compound	space group	method	result
ordered Cs$_{0.2}$Rb$_{0.8}$I	Immm	r²SCAN+rVV10	energy above hull 11 meV/atom; cohesive energy 2.85 eV/atom; density 3.66 g/cm³; formation energy with spin-orbit coupling -1.704 eV/atom
YCuTe$_{2}$	P2/m	r²SCAN+rVV10	field gradient Vzz (Cu) 1.22 ×10²¹ V/m²; field gradient's asymmetry (Cu) 0.03; quadrupole coupling size (Cu) 6.47 MHz; highest NQR line (Cu) 3.24 MHz
Cs$_{2}$InVI$_{6}$	C2/m	r²SCAN+U+rVV10	electron mass (at 3° from a) 1.4 m_e; electron mass (along b) 4.3 m_e; electron mass (at 3° from the normal to the ab plane) 32 m_e
CaMgZn$_{2}$Bi$_{2}$N$_{6}$	P1	r²SCAN	density 6.457 g/cm³; mean distance to the nearest neighbour 2.073 Å; lattice constant a 5.565 Å; lattice constant b 6.077 Å; lattice constant c 6.080 Å; mean distance from Mg to its 4 nearest neighbours 2.124 Å